Simulation summary

rubidium sodium silver arsenide (RbNa2Ag3As2) (R-3m) / r²SCAN+rVV10 / quadrupole coupling size (As): 27.3 MHz / highest NQR line (As): 13.6 MHz
demicheleite-(Br) (BiSBr) (Pnma) / r²SCAN+rVV10 shifted to the HSE06 gap / refractive index at 589 nm (along a): 2.88 / refractive index at 589 nm (along b): 3.20 / refractive index at 589 nm (along c): 3.08
magnesium manganese boride (MgMnB4) (P6/mmm) / DFT (r2SCAN) / states at the Fermi level: 0.27 per eV per atom
Ca3Ga3Si (C2/m) / DFT (r2SCAN) / field gradient Vzz (Si): 1.25 ×10²¹ V/m² / field gradient's asymmetry (Si): 0.75
ordered Cd0.5Zn0.5Se0.5S0.5(11-20) surface (R3m) / DFT (r2SCAN) / surface ionization energy: 5.8 eV
rutile vanadium(IV) oxide (P42/mnm) / revTPSS / net magnetic moment: 0.3 μB per atom
ZnAlON (Pca21) / r²SCAN+rVV10 / net magnetic moment: 0.0 μB per atom
intermetallic Ba2Ga2Sn (C2/m) / DFT (r2SCAN) / field gradient Vzz (Sn): -12.7 ×10²¹ V/m²
MgZrAuIn (Pmmm) / DFT (r2SCAN) / mean interband ε2 from 800 to 2500 nm: 25
V2O3F (Imma), at 600 kelvin / r²SCAN+U / median speed (heat carriers along the best direction): 3.6 km/s / median lifetime (heat carriers along the best direction): 2.5 ps
CaVxSn1−xO3 (x = 0.25) (Pnma), statistically disordered mixed crystal / hybrid DFT (HSE06) / calculated band gap: 2.9 eV
NiCr5S8 (P2/m), at 600 K / DFT (r2SCAN) (remark: metallic, and in good metals electrons carry most of the heat; the lattice part leaves out scattering by electrons, so may be too high) / lattice thermal conductivity (a): 2.6 W/(m K) / lattice thermal conductivity (b): 3.2 W/(m K) / lattice thermal conductivity (c): 1.9 W/(m K)
La4Pd5Cu2 (P2/m) / DFT (r2SCAN) / formation energy: -0.7 eV per atom
intermetallic WNi3Rh (P21/m) / DFT (r2SCAN) / permittivity at 633 nm (ε1): 6.0 / permittivity at 633 nm (ε2): 36
intermetallic CaAu4Al4 (P42/nmc) / DFT (r2SCAN) / mean Bader charge (Ca): 1.48 e / mean Bader charge (Au): -2.11 e / mean Bader charge (Al): 1.74 e
AlH5C6OCl2 (P-1) / r²SCAN+rVV10 / bulk over shear modulus: 2.28 / longitudinal sound speed: 3.32 km/s / transverse sound speed: 1.75 km/s / mean sound speed: 1.95 km/s / Debye temperature: 250 K / minimum lattice thermal conductivity: 0.70 W/(m K)